Simulation summary

| formula | symmetry | method | result |
|---|---|---|---|
| CdSnGeAsP | #1 | r²SCAN | elastic constant C44 31.4 GPa; elastic constant C55 25.2 GPa; elastic constant C66 43.3 GPa; elastic constant C14 3.5 GPa; elastic constant C15 1.1 GPa; elastic constant C16 -0.9 GPa |
| Na2BaU2O7 | #139 | r2SCAN+U | elastic constant C11 222 GPa; elastic constant C12 78.2 GPa; elastic constant C13 58.6 GPa; elastic constant C33 87.7 GPa; elastic constant C44 45.7 GPa; elastic constant C66 48.3 GPa |
| CsNdZnTe3 | Cmcm | r2SCAN+rVV10 | elastic constant C11 50.8 GPa; elastic constant C12 13.4 GPa; elastic constant C13 8.4 GPa; elastic constant C22 25.5 GPa; elastic constant C23 10.2 GPa; elastic constant C33 64.3 GPa |
| Mg2Si | P4/nmm | r²SCAN | elastic constant C11 92.7 GPa; elastic constant C12 33.2 GPa; elastic constant C13 31.4 GPa; elastic constant C33 142 GPa; elastic constant C44 37.5 GPa; elastic constant C66 20.0 GPa |
| Y2Cu3Ga2 | C2/m | r²SCAN | elastic constant C44 52.9 GPa; elastic constant C55 28.0 GPa; elastic constant C66 48.1 GPa; elastic constant C15 -0.4 GPa; elastic constant C25 -19.2 GPa; elastic constant C35 1.5 GPa |
| Ti4Ni5Zn | #123 | r²SCAN | elastic constant C11 195 GPa; elastic constant C12 158 GPa; elastic constant C13 162 GPa; elastic constant C33 189 GPa; elastic constant C44 54.7 GPa; elastic constant C66 75.5 GPa |
| ZnNiF6 | #148 | r2SCAN+U | elastic constant C15 -9.6 GPa |
| RbSnSe2S | P-1 | r2SCAN+rVV10 | elastic constant C11 68.7 GPa; elastic constant C12 8.7 GPa; elastic constant C13 27.6 GPa; elastic constant C22 20.5 GPa; elastic constant C23 15.6 GPa; elastic constant C33 46.7 GPa |